Computed values

vdW-DF3-opt2 run on Nb3Te4 [P63/m, hexagonal] finished: calculated band gap = 0.0 eV [measured: band gap 0 eV (Nb3Te4 type, a metal, no gap)]
vdW-DF run on CSe2 [P42/mnm, tetragonal] (remark: doubtful) finished: hole mass (harmonic mean over directions) = 2.470 m_e
r2SCAN+rVV10 run on Rb5CuAs2 [P63/mmc, hexagonal] finished: calculated least direct gap = 0.49 eV
r2SCAN run on Pd5Pt4Ag [P4/mmm, tetragonal] finished: sizes of spin moments (with spin-orbit coupling, Pd) = 0.00 μB, sizes of spin moments (with spin-orbit coupling, Pt) = 0.00 μB, net spin moment (with spin-orbit coupling) = 0.00 μB per formula unit
r2SCAN+rVV10 run on CsInSn3Se2S6 [P-3m1] finished: density = 3.90 g/cm³, energy above competing phases = 14 meV/atom, cohesive energy = 3.59 eV/atom
r2SCAN run on BaNiCuSi [P-3m1, trigonal] finished: field gradient Vzz (Ba) = -20.8 ×10²¹ V/m², field gradient's asymmetry (Ba) = 0.00, quadrupole coupling size (Ba) = 119 MHz, highest NQR line (Ba) = 59.3 MHz, field gradient Vzz (Ni) = 4.27 ×10²¹ V/m², field gradient's asymmetry (Ni) = 0.00
r2SCAN+rVV10 run on Fr2Li2P2Se6 [C2/m, monoclinic] finished: electrons per atom (filled shells, P 3p) = 3.0, electrons per atom (filled shells, Se 4p) = 4.7, band centre from the valence band top (filled shells, Se 4p) = -1.92 eV
r2SCAN+U run on Bi2MgMnO6 [P21/c, monoclinic] finished: largest spin moment within a sphere = 2.60 μB, mean spin splitting in the top 1 eV of filled states = 0.051 eV, mean spin splitting in the bottom 1 eV of empty states = 0.019 eV, best other order less best altermagnet = 1.2 meV per magnetic atom